Simulation summary

bilayer perovskite Sr3Rh2O7 by r2SCAN (remark: the magnetic order is undecided) => net moment 0.17 μB per atom